Formula & Space group & Functional & Result \\
\hline
CsMnTe2 & C2/m & r²SCAN+rVV10 & unit cell volume (Z = 4) 550.2 Å³; volume per atom 34.39 Å³ \\
Al2PAs & Pmn21 & DFT (PBEsol) & unit cell volume 346.3 Å³; number of atoms in the cell 16; volume per atom 21.64 Å³ \\
LaMn4O(BO3)3 & Cm & r²SCAN+U & unit cell volume (Z = 2) 411.1 Å³ \\
BaNi5Ga3 & Cmme & DFT (r2SCAN) & unit cell volume (Z = 4) 577.1 Å³; volume per atom 16.03 Å³ \\
Sc2Se2Te & Immm & vdW-DF3-opt2 & unit cell volume (Z = 2) 262.6 Å³; volume per atom 26.26 Å³ \\
YSH & P-6m2 & TM & unit cell volume (3 atoms) 44.77 Å³ \\
Hf2Zr3N4 & P-3m1 & r²SCAN+rVV10 & unit cell volume 118.4 Å³; number of formula units Z 1 \\
CaCdGa3 & I-4m2 & DFT (r2SCAN) & unit cell volume (10 atoms) 209.0 Å³ \\